First-principles data

compound, space group, system, functional, remark, result
PbNiO3 (lead nickelate), "Pnma, no. 62", -, hybrid DFT (HSE06), the magnetic order is undecided, largest atomic moment 1.68 μB; magnetisation 0.00 T
HfCoBC, P4/nmm, -, DFT (r2SCAN), -, volume 10 Å³/atom
Zr2Cr3Fe, Amm2, -, DFT (r2SCAN), -, states at the Fermi level 0.88 per eV per atom
Ba2HfSnO6, Fm-3m, -, DFT (r2SCAN), -, field gradient Vzz (Ba) 0.00 ×10²¹ V/m²; field gradient Vzz (Hf) 0.00 ×10²¹ V/m²; field gradient Vzz (Sn) 0.00 ×10²¹ V/m²; field gradient Vzz (O) 5.25 ×10²¹ V/m²; field gradient's asymmetry (O) 0.00; quadrupole coupling size (O) 3.25 MHz
InGaZnO4, P2/m, "Al on Ga's site next to Li on Zn's site, an ordered alloy", hybrid DFT (HSE06), -, binding energy (positive if they attract) (Al_Ga(0) + Li_Zn(+1) → Al_Ga–Li_Zn(+1)) -0.04 eV; binding energy (positive if they attract) (Al_Ga(0) + Li_Zn(0) → Al_Ga–Li_Zn(0)) -0.08 eV; binding energy (positive if they attract) (Al_Ga(0) + Li_Zn(-1) → Al_Ga–Li_Zn(-1)) 0.03 eV
Tl3BiPu2S6, "C2/m, no. 12", -, r2SCAN+rVV10, -, energy of formation -1.2 eV/atom
Cr2Al, "P-3m1, no. 164", -, DFT (r2SCAN), -, elastic constant (C11) 278 GPa; elastic constant (C12) 38.7 GPa; elastic constant (C13) 11.6 GPa; elastic constant (C33) 298 GPa; elastic constant (C44) 96.2 GPa; elastic constant (C14) -41.6 GPa
Rh2Cu3Ni3, "Pmmm, no. 47", 1 + 1 superlattice, PET-OMat-S (machine-learned potential), -, bulk modulus 181 GPa